Calculated properties

| formula | space group | functional | remark | result |
|---|---|---|---|---|
| UPtSb | P63/mmc | DFT-PBEsol | doubtful: this method may have relaxed the cell to another structure than the given one | unit cell volume 118.9 Å³; number of formula units Z 2 |
| ScHfGa6 | P4/mmm, no. 123 | DFT (LDA) | - | cell volume (Z = 1) 127.7 Å³; volume per atom 15.97 Å³ |
| EuRe2BSi | Cmcm | PBE+U | - | volume of the conventional unit cell (Z = 4) 336.4 Å³; volume per atom 16.82 Å³ |
| Tl4PbSe3 | I4/mcm | r2SCAN+rVV10 | - | cell volume 904.0 Å³; number of atoms in the cell 32 |
| ScYAl2O6 | Imm2, no. 44 | DFT-PBEsol | - | unit cell volume 195.5 Å³; number of formula units Z 2 |
| Tl3U3HfS8 | R-3m, no. 166 | r2SCAN+rVV10 | - | cell volume V (hexagonal axes) 1230 Å³; number of formula units Z 3 |
| Hf2Ta3C5 | R-3m, no. 166 | DFT-PBEsol | - | unit cell volume (hexagonal axes) 342.0 Å³; number of atoms in the cell 30 |
| CaAl2Br8 | C2/m, no. 12 | r2SCAN+rVV10 | - | cell volume V (22 atoms) 725.1 Å³ |
| VFe2Ru | F-43m, no. 216 | DFT-r2SCAN | - | volume of the unit cell (16 atoms) 202.4 Å³; volume per atom 12.65 Å³ |
| Cu8Ge | I4/mmm, no. 139 | DFT-r2SCAN | - | unit cell volume (Z = 2) 213.1 Å³ |
| Cr2PtGe | P4/mmm | DFT-PBE | - | volume of the conventional unit cell 57.56 Å³; number of formula units Z 1; volume per atom 14.39 Å³ |
| cubic TiS2 | Fd-3m | MACE-MPA-0 (machine-learned potential) | - | cell volume V (Z = 16) 963.4 Å³ |
| CaMgAgEu | F-43m, no. 216 | DFT-PBEsol | not the ground state | unit cell volume (16 atoms) 434.8 Å³ |
| CaEuFe4Si4 | Cmmm | PET-OMat-S (machine-learned potential) | - | volume of the unit cell 312.4 Å³; number of formula units Z 2 |
| RbTlI2 | R3m, no. 160 | DFT-PBEsol | - | volume of the unit cell (hexagonal axes, Z = 3) 535.7 Å³ |
| SrPd2Al | P63/mmc | AM05 | - | conventional cell volume (Z = 2) 172.1 Å³ |
| C26H10N4S4 | P-1, no. 2 | r2SCAN+rVV10 | - | unit-cell volume (44 atoms) 506.9 Å³ |
| Cu3Rh3Se8 | R-3m | DFT-r2SCAN | - | volume of the conventional unit cell (hexagonal axes, Z = 3) 819.4 Å³; volume per atom 19.51 Å³ |
| Li2VWO6 | P1 | r2SCAN+U | - | volume of the unit cell 98.80 Å³; number of formula units Z 1 |
| AgVP2S6 | P2/c, no. 13 | r2SCAN+rVV10 | - | conventional cell volume 409.4 Å³; number of atoms in the cell 20 |
| TiIr2Ga | I4/mmm, no. 139 | PET-MAD-S 1.6 (machine-learned potential) | - | unit cell volume (8 atoms) 115.0 Å³; volume per atom 14.37 Å³ |
| V8Mo | I4/mmm | DFT-r2SCAN | - | unit cell volume (18 atoms) 243.7 Å³ |
| A15 Ti3Ir | - | DFT-r2SCAN | - | cell volume (8 atoms) 125.3 Å³ |
| Y3Sc3AsSe5 | Cm, no. 8 | DFT-HSE06 | - | unit-cell volume 530.9 Å³; number of formula units Z 2 |